{"compound": "IrZn2Ga", "space_group": "P63/mmc", "method": "DFT-r2SCAN", "electrons per atom (filled shells, Ga 4p)": 2.6, "band centre from the Fermi level (filled shells, Ga 4p) [eV]": -4.08}
{"compound": "BaSi4O9", "space_group": "P-6c2", "system": "Cl on O's site, site 12l at 0.11 0.44 0.11", "method": "r2SCAN with HSE06 band edges", "emission width at 300 K (hole capture at charge -1) [eV]": 0.89}
{"compound": "Al2NP", "space_group": "P3m1", "system": "ε_biax = -0.5% in the (0001) plane", "method": "r2SCANh", "theoretical band gap [eV]": 0.68}
{"compound": "Cr2Ru3Al", "space_group": "P-3m1", "system": "(10-10) surface", "method": "DFT-PBEsol", "surface energy [J/m2]": 2.89}
{"compound": "SrTiO3(110) [Pm-3m]/Ca3WO6(010) [P21/c] junction", "method": "r2SCAN+rVV10", "work of separation [J/m²]": 2.56, "shortest distance across [Å]": 1.85, "interface dipole [eV]": 0.272}
{"compound": "langasite-type Ba3Ga2Ge4O14", "method": "DFT-r2SCAN", "electrons per atom (filled shells, Ba 5p)": 5.9, "band centre from the valence band top (filled shells, Ba 5p) [eV]": -10.28, "electrons per atom (filled shells, Ga 4s)": 0.5, "band centre from the valence band top (filled shells, Ga 4s) [eV]": -5.75, "electrons per atom (filled shells, Ga 4p)": 0.8, "band centre from the valence band top (filled shells, Ga 4p) [eV]": -3.58}
{"compound": "TlNb2PS10", "space_group": "Pc", "method": "r2SCAN+rVV10", "remark": "without LO-TO splitting", "highest zone-center phonon frequency [cm-1]": 620}
{"compound": "Ba8ZrTi7O24", "space_group": "I4mm", "system": "CB electrons", "method": "r2SCAN+SOC", "Seebeck coefficient at 900 K (doping 1e+18 per cm³) [μV/K]": -630, "Seebeck coefficient at 900 K (doping 1e+19 per cm³) [μV/K]": -432, "Seebeck coefficient at 900 K (doping 1e+20 per cm³) [μV/K]": -236, "Seebeck coefficient at 900 K (doping 1e+21 per cm³) [μV/K]": -82}
{"compound": "BaCaCoN2", "space_group": "C2/m", "system": "substitutional S on the N site (S_N) (5-fold site), dopant: S, 8.33%", "method": "DFT-r2SCAN", "density of states within about 0.4 eV of the Fermi level [states/eV per atom]": 0.416, "spin polarisation near the Fermi level [%]": -36.84, "net spin moment of the cell [μB]": 10.32, "largest spin moment on one atom [μB]": 1.347}
{"compound": "Lu6Ni2Ga", "space_group": "Immm", "method": "DFT-r2SCAN", "resistivity times mean free path along worst axis [×10⁻¹⁶ Ω m²]": 44.6}
{"compound": "BiAsO3", "space_group": "P21/c", "method": "r2SCAN+SOC", "valence spin splitting [meV]": 0.00, "valence spin splitting coefficient α [eV Å]": 0.00, "conduction spin splitting [meV]": 0.00, "conduction spin splitting coefficient α [eV Å]": 0.00}
{"compound": "columbite cobalt niobate", "method": "r2SCAN+U", "energy above hull [meV/atom]": 0.0, "density [g/cm³]": 5.52, "expt.": "density 5.56 g/cm³"}
{"compound": "LiAlI4", "space_group": "I-4", "method": "r2SCAN+rVV10", "bulk modulus [GPa]": 10}
{"compound": "LaPS4", "space_group": "I41/acd", "system": "Eu on La's site, site 8b at 0 0.25 0.12, in the growth that favours it most", "method": "r2SCAN+rVV10 with HSE06 band edges", "formation energy with Fermi level in mid gap [eV]": -0.03}
{"compound": "Gd2OsIrP2O2", "space_group": "P-4m2", "method": "DFT-r2SCAN", "electrons per atom (filled shells, Gd 5d)": 1.4, "band centre from the Fermi level (filled shells, Gd 5d) [eV]": -4.76, "electrons per atom (filled shells, Gd 4f)": 7.1, "band centre from the Fermi level (filled shells, Gd 4f) [eV]": -5.24, "electrons per atom (filled shells, Os 5d)": 7.0, "band centre from the Fermi level (filled shells, Os 5d) [eV]": -3.48}
{"compound": "half-Heusler MgPtSb", "space_group": "F-43m", "method": "DFT-r2SCAN", "states at the Fermi level [per eV per atom]": 0.40}
{"compound": "CoVAsO6", "space_group": "P-31c", "method": "r2SCAN+U", "formation energy [eV/atom]": -1.71}
{"compound": "CoNi5", "space_group": "P-62m", "system": "ε_biax = -1% in the (0001) plane", "method": "CHGNet 0.3.0 (machine-learned potential)", "volume [Å³/atom]": 10.6}
{"compound": "RhGeO4", "space_group": "Cmmm", "system": "+2% strain along the [010] axis, no transverse cell relaxation", "method": "DFT (LDA)", "lowest optical phonon at the zone centre (negative if imaginary) [cm⁻¹]": 109.9}
{"compound": "Sr4ZnCdP2As2", "space_group": "Pm", "method": "WC", "theoretical band gap [eV]": 0.27}
{"compound": "CuHgI3", "space_group": "C2221", "method": "HSE06 with spin-orbit coupling", "excess of the least direct gap over the band gap by HSE06 with spin-orbit coupling [eV]": 0.00, "narrowing of HSE06's band gap by spin-orbit coupling [eV]": 0.25}
{"compound": "scheelite-type hafnium silicate", "method": "HSE06+BSE", "binding energy of the lowest direct exciton [eV]": 1.015, "energy of the lowest bright exciton [eV]": 5.758, "refractive index at 589 nm with excitons": 1.974}
{"compound": "zincblende boron nitride", "system": "Ar_i diffusion, charge state 0", "method": "CCSD(T) embedded in RPA+", "remark": "this method missed its lab check", "migration barrier (in all three dimensions) [eV]": 1.21}
{"compound": "TiNbSiC", "space_group": "P-3m1", "method": "PET-OMat-S (machine-learned potential)", "elastic constant C44 [GPa]": 143.4, "Poisson's ratio (Hill average)": 0.251, "longitudinal speed of sound in a polycrystal [km/s]": 7.582, "transverse speed of sound in a polycrystal [km/s]": 4.371, "elastic Debye temperature [K]": 605.9}